compound; symmetry; method; remark; total magnetic moment per formula unit [μB]
CaLaNi2Pb2; P-3m1; r2SCAN; the magnetic order is undecided; 0.00
MgScN2; R-3m; r2SCAN; -; 0.73
LiEu2Al(CN2)4; C2/c; r2SCAN; -; 14.00
BaCaMn2O5; P4/mmm; N12; not the ground state; 7.46
C20H16CoN6O10; P-1; r2SCAN+rVV10; -; 3.00
CoAlO3; R3c; r2SCAN; -; 0.00
Rb5UTe5; C2/m; r2SCAN+rVV10; -; 0.00
NbMo2O8F; P2_1/m; r2SCAN+rVV10; -; 0.00
AgCuS; P63/mmc; r2SCAN; -; 0.00
SrV5As4O17; P4; r2SCAN+U; the magnetic order is undecided; 1.00
La2CoIrGe2; P-4m2; HSE06; another spin order may be lower; 1.26
AgNi2IO6; R3; GAM; "not the ground state; doubtful"; 0.00
Ba2Cu2MgS4; Fddd; r2SCAN+rVV10; -; 0.00
Na2BaBi2O5; P1; r2SCAN+rVV10; -; 0.00
Zn3O; Cmcm; r2SCAN; -; 0.00
silver bismuth telluride; P2/m; r2SCAN+rVV10; -; 0.00
K2NiO2; I4/mmm; LAK; other calculations of this phase find no net moment; 2.0
ZrBe2H2; P6/mmm; r2SCAN; -; 0.00
gadolinium hydroxide; P2_1; r2SCAN+rVV10; -; 0.00
NaLaFeTaO6; F-43m; PBEsol+U; another spin order may be lower; 5.0
Lu4Zr2MnCo9Si2; P-3m1; r2SCAN; -; 9.53
BaPdIn; Pbcm; r2SCAN; -; 0.00
Nb2C; Pbcn; r2SCAN; -; 0.00
MnMo2S4; C2/m; r2SCAN; -; 0.00
TiMnGe; P-62m; r2SCAN; -; 2.59
cesium manganese iodide; Pm-3m; r2SCAN; -; 0.00
Rb2CdUTe4; P2/m; r2SCAN+rVV10; -; 2.0
Fe2ReIn; Cmcm; r2SCAN; the magnetic order is undecided; 5.5
Ba2CoPtO6; C2; r2SCAN+U; -; 0.00
CdBe3Te4; P-43m; r2SCAN; -; 0.00
lithium manganese phosphate; P-42c; revPBE; another spin order may be lower; 5.00
ZrSe2; Fd-3m; r2SCAN+rVV10; -; 0.00